Simulation summary

[r²SCAN] La2TiPt3Si4 (No. 115): mean Bader atomic volume of lanthanum = 20.4 Å^3, mean Bader atomic volume of titanium = 11.5 Å^3, mean Bader atomic volume of platinum = 24.6 Å^3, mean Bader atomic volume of silicon = 15.0 Å^3
[r²SCAN] Zr2Ti2N3 (No. 12), (31-1) surface plane, outermost layer Ti, subsurface Zr2N3: Δz of surface Ti (positive away from the slab center) = -0.13 Å
[r²SCAN] ordered Ta0.5Nb0.5Ga (No. 26): Vzz(Ta) = -6.53 ×10²¹ V/m², (Vxx − Vyy)/Vzz at the Ta site = 0.94, modulus of the tantalum nuclear quadrupole coupling e²Qq/h = 500 MHz, frequency of the uppermost Ta NQR line = 97.1 MHz, Vzz(Nb) = -2.83 ×10²¹ V/m², (Vxx − Vyy)/Vzz at the Nb site = 0.80
[HSE06 + SOC] SiP (silicon phosphide) (No. 166): a-axis electrical conductivity per relaxation time σ/τ of the undoped material at 600 K = 0.00020 ×10¹⁸ per Ω m s, a-axis electrical conductivity per relaxation time σ/τ of the undoped material at 900 K = 0.014 ×10¹⁸ per Ω m s, σc/τ (undoped, 600 K) = 0.00044 ×10¹⁸ per Ω m s, σc/τ (undoped, 900 K) = 0.026 ×10¹⁸ per Ω m s
[r2SCAN + SOC] Ag2AsPSe4 (No. 1): intrinsic Seebeck coefficient at 900 K with DOS scattering = -638 μV/K
[HSE06] baddeleyite-type hafnia, F_{O}-Nb_{Hf} pair (remark: some electrons of F_O–Nb_Hf(-3) may be the host's own): charge-state transition level (3-/0) referenced to the VBM = 5.57 eV, charge-state transition level (3-/0) under the CBM = 0.11 eV
[PBEsol+SOC] Rh5Co (No. 123): near-Fermi-level density of states (DOS, window half-width ≈ 0.4 eV) = 1.387 states/eV per atom, max. atomic spin moment ms = 1.515 μB, largest magnitude of the atomic orbital moment μL = 0.072 μB
[r²SCAN] Ba3Sn2 (P43212): hull distance = 0.0 meV/atom, cohesive energy per atom = 3.33 eV per atom, ρ = 5.36 g cm⁻³, heat of formation with spin-orbit effects included = -0.805 eV per atom
[r2SCAN0] L12 CrPt3 (No. 221): spin magnetic moment of Cr = 3.37 μB, spin magnetic moment of Pt = 0.40 μB [observed: ordered moment 2.22 μB (for Cr, 300 K, ordered alloy), ordered moment 0.27 μB (Cu3Au (L1_2) type, for Pt, 298 K, antiparallel to Cr moment, neutron diffraction)]
[r²SCAN] GeTe2O6 (No. 15): mean Bader atomic volume of germanium = 8.2 Å^3, mean Bader atomic volume of tellurium = 20.3 Å^3, mean Bader atomic volume of oxygen = 16.9 Å^3
[HSE06 + SOC] BaZnBi2 (No. 139), free carriers (electrons): maximum power factor per unit relaxation time (PF/τ) at 300 K = 57 ×10¹⁰ W/(m K² s), maximum power factor per unit relaxation time (PF/τ) at 600 K = 96 ×10¹⁰ W/(m K² s), maximum power factor per unit relaxation time (PF/τ) at 900 K = 96 ×10¹⁰ W/(m K² s)
[r²SCAN] Hf3TiV8 (Cm): mean Bader effective charge QB of Hf = 0.97 e, mean Bader effective charge QB of Ti = 1.08 e, mean Bader effective charge QB of V = -0.50 e
[r2SCAN shifted to the HSE06 gap] Ba3Gd(BO3)3 (No. 148): index of refraction at 589 nm for light polarized perpendicular to the c-axis = 1.75, index of refraction along c at a wavelength of 589 nm = 1.76
[r2SCAN+rVV10] Sr3NiAs2 (No. 62): Vzz(Ni) = 13.4 ×10²¹ V/m², (Vxx − Vyy)/Vzz at the Ni site = 0.19, modulus of the nickel nuclear quadrupole coupling e²Qq/h = 52.3 MHz, frequency of the uppermost Ni NQR line = 26.3 MHz
[r2SCAN and r2SCAN+rVV10] CAs2O5 (No. 1) (remark: signs depend on the cell's orientation): purely electronic Pockels coefficient r22 = 1.04 pm/V, purely electronic Pockels coefficient r11 = -0.69 pm/V, purely electronic Pockels coefficient r62 = -0.84 pm/V, purely electronic Pockels coefficient r42 = -0.39 pm/V, purely electronic Pockels coefficient r23 = -0.40 pm/V, purely electronic Pockels coefficient r43 = 0.01 pm/V
[r²SCAN] Li6AgBr8 (No. 225): magnetic moment = 0.1 μB per atom
[r2SCAN+rVV10] amorphous silicon calcium oxynitride (Si0.57Ca0.43O0.938N0.421) (remark: a learned potential made the glass): electronic dielectric constant = 3.11, static dielectric constant ε0 = 10.0
[r2SCAN+DMFT at 600 K with U = 3.7 eV, paramagnetic] Ruddlesden-Popper Sr3Mo2O7 (No. 139), u: 3.7, double counting: following, bands: r2scan, kelvin: 600: DMFT bandgap Eg in the PM phase = 0.0 eV, largest dynamically screened local magnetic moment along a single axis in the paramagnetic phase (DMFT) = 0.74 μB, largest instantaneous local magnetic moment along one axis from DMFT = 1.81 μB
[r2SCAN+rVV10] BiScSe3 (No. 160): calculated volume deformation potential of the minimum direct band gap = 2.96 eV, incompressibility K = 34.2 GPa
[r2SCAN+SOC] Mg4IrCu (No. 123), (110) surface plane, 9.1 Å thick film: near-Fermi-level density of states (DOS, window half-width ≈ 0.2 eV) = 0.455 states/eV per atom
[r2SCAN+rVV10] Y5In2O (Pnma): bulk modulus B = 64 GPa
[r²SCAN] Ti6MoPd (I4/mmm) (remark: metallic, and in good metals electrons carry most of the heat): ratio of bulk to shear moduli (K/G) = 2.70, longitudinal sound velocity = 5.65 km s⁻¹, transverse elastic wave velocity vt = 2.81 km s⁻¹, mean sound velocity vm = 3.16 km s⁻¹, Debye temperature θD = 370 K, minimum phonon thermal conductivity = 0.97 W m⁻¹ K⁻¹
[r2SCAN+rVV10] GdNbO4 (010) grown on cubic ZrO2 (110): ideal work of separation = 1.62 J/m^2, shortest nearest-neighbor distance across the interface = 2.16 Å, interface dipole potential step ΔV = 0.69 eV
[r²SCAN] HgCoS2 (P63/mmc), on the lattice of AuCoS2: average distance from each atom to its closest neighbor = 2.256 Å, average distance from the Hg site to its 2 nearest neighbors = 2.377 Å
[HSE06] Be3CdS2Se2 (No. 160): electron effective mass = 0.38 m_e
[HSE06] Pa2MoO6 (No. 139): calculated VBM–CBM gap = 0.6 eV
[SOGGA11] ScIn2SiTe2 (No. 15), under 1 GPa pressure: volume = 26 Å³ per atom
[PBEsol on HSE06 bands + SOC] beta-beryllium oxide, hole carriers (remark: The power factor isn't converged with the carriers' mesh of wavevectors): maximum phonon energy = 144 meV
[r2SCAN+rVV10] MgCu2 (110) grown on SrBiO3 (010) (remark: this method failed a lab check: work of separation): ideal work of separation = 2.84 J/m^2
[r²SCAN] SrMo2O4 (No. 141): lowest q = 0 optical phonon frequency ν_opt (minus sign if imaginary) = -116.3 cm^-1
[r2SCAN+rVV10] GaP (110) grown on La2Hf2O7 (110): ideal work of separation = 0.896 J/m^2, shortest nearest-neighbor distance across the interface = 1.91 Å, interface dipole potential step ΔV = 1.67 eV
[PBEsol] ReMoTe4, sheet: near-Fermi-level density of states (DOS, window half-width ≈ 0.2 eV) = 0.395 states/eV per atom